{"formula": "Y₄MgAg₃", "sg": "Pmmm, No. 47", "xc": "r2SCAN", "L* value": 74, "CIELAB a*": 1, "b*": 7, "chroma (C*ab)": 7}
{"formula": "NbCuGa", "sg": "P2₁/m, No. 11", "xc": "r2SCAN", "L* value": 77, "CIELAB a*": 1, "b*": -1, "chroma (C*ab)": 1}
{"formula": "BaNi₂Ge", "sg": "Pmmn, No. 59", "xc": "r2SCAN", "L* value": 76, "CIELAB a*": 2, "b*": 6, "chroma (C*ab)": 6}
{"formula": "BaLa₅S₆", "sg": "C2/m, No. 12", "xc": "r2SCAN+rVV10", "L* value": 54, "CIELAB a*": 11, "b*": 10, "chroma (C*ab)": 15}
{"formula": "Y₃AgIn₅", "sg": "P-62m, No. 189", "xc": "r2SCAN", "L* value": 77, "CIELAB a*": 0.00, "b*": -4, "chroma (C*ab)": 4}
{"formula": "BaNi₅Si₃", "sg": "Cmcm, No. 63", "xc": "r2SCAN", "L* value": 79, "CIELAB a*": 2, "b*": 4, "chroma (C*ab)": 5}
{"formula": "Sc₃Cu₄Zn₂", "sg": "C2/m, No. 12", "xc": "r2SCAN", "L* value": 80, "CIELAB a*": 5, "b*": 12, "chroma (C*ab)": 13}
{"formula": "Sr₃Zn₂In₂", "sg": "C2/m, No. 12", "xc": "r2SCAN", "L* value": 81, "CIELAB a*": 3, "b*": 9, "chroma (C*ab)": 10}